DFT results

formula; symmetry; method; result
lanthanum lutetium arsenide LaLu3As4; Cmmm; r2SCAN; volume of the conventional unit cell (16 atoms) 394.8 Å³
tungsten molybdenum telluride WMoTe4; Pmn21; PBE+D3(BJ); "volume of the conventional unit cell 293.8 Å³; number of formula units Z 2"
AgLaOS; P4/nmm; r2SCAN+rVV10; "volume of the unit cell 148.0 Å³; number of formula units Z 2; volume per atom 18.50 Å³"
zinc nickel phosphide ZnNiP; I4/mmm; PBEsol; unit cell volume (Z = 4) 153.9 Å³
ClNdO; P4/nmm; MACE-MPA-0 (machine-learned potential); cell volume V (Z = 2) 112.7 Å³
Bi2Cu2InO4Te2; I4/mmm; r2SCAN+rVV10; unit cell volume (Z = 2) 388.3 Å³
NPW; P3m1; RPBE; "unit-cell volume 37.88 Å³; number of formula units Z 1"
Al2As2Ga2NP; C2; r2SCAN0; unit cell volume (Z = 2) 292.2 Å³
B2O3; P-6; r2SCANh; volume of the unit cell (Z = 12) 855.0 Å³
ZrPd2Au intermetallic; I4/mmm; MACE-MPA-0 (machine-learned potential); unit-cell volume (Z = 2) 136.2 Å³
Ni2Zn11; I-43m; r2SCAN; "unit cell volume 684.8 Å³; number of atoms in the cell 52"
NaBaSrO6At; F-43m; PET-MAD-S 1.6+D3(BJ) (machine-learned potential); "cell volume 583.6 Å³; number of atoms in the cell 40"
CaCu2Si; P63/mmc; PBEsol; unit cell volume (Z = 2) 139.1 Å³
GdHO2; R-3m; r2SCAN+rVV10; "conventional cell volume (hexagonal axes) 287.0 Å³; number of atoms in the cell 24; volume per atom 11.96 Å³"
magnesium copper selenide MgCuSe2; P-6m2; r2SCAN; "unit cell volume 88.64 Å³; number of atoms in the cell 4"
KO6Sb2Ta; Pa-3; r2SCAN; "unit cell volume 678.8 Å³; number of formula units Z 4"